Simulation summary

| compound | symmetry | case | functional | result |
|---|---|---|---|---|
| HfxCr1−xN (x = 0.25) | No. 225 | randomly substituted solid solution | r²SCAN | average Hf–N bond length 2.18 Å; average Cr–N bond length 2.13 Å |
| As0.467Sb1.533Te3 | R-3m | random alloy | r2SCAN+rVV10 | average As–Te bond length 2.98 Å; average Sb–Te bond length 3.07 Å |
| GaN1−xPx (x = 0.067) | No. 186 | randomly substituted solid solution | r²SCAN | average Ga–N bond length 1.96 Å; average Ga–P bond length 2.22 Å |
| MgxCa1−xCN2 (x = 0.233) | No. 166 | randomly substituted solid solution | r²SCAN | average Mg–N bond length 2.25 Å; average Ca–N bond length 2.45 Å |
| InTaxNb1−xO4 (x = 0.5) | No. 13 | randomly substituted solid solution | r²SCAN | average Ta–O bond length 2.00 Å; average Nb–O bond length 2.01 Å |
| InTa0.35Nb0.65O4 | P2/c | random alloy | r²SCAN | average Ta–O bond length 2.00 Å; average Nb–O bond length 2.01 Å |
| Ta1−xVx (x = 0.25) | No. 229 | randomly substituted solid solution | r²SCAN | average Ta–Ta nearest-neighbor distance 2.83 Å; average Ta–V bond length 2.78 Å; average V–V nearest-neighbor distance 2.69 Å |
| (BaxSr1−x)2CuO3 (x = 0.1) | No. 71 | randomly substituted solid solution | r²SCAN | average Ba–O bond length 2.68 Å; average Sr–O bond length 2.60 Å |
| YNb0.9Ta0.1O4 | C2/c | random alloy | r²SCAN | average Nb–O bond length 1.89 Å; average Ta–O bond length 1.89 Å |
| LaVxSc1−xO3 (x = 0.125) | No. 62 | randomly substituted solid solution | r2SCAN+U | average V–O bond length 2.04 Å; average Sc–O bond length 2.10 Å |
| Ir1−xRhx (x = 0.508) | No. 225 | randomly substituted solid solution | r²SCAN | average Ir–Ir nearest-neighbor distance 2.70 Å; average Ir–Rh bond length 2.70 Å; average Rh–Rh nearest-neighbor distance 2.70 Å |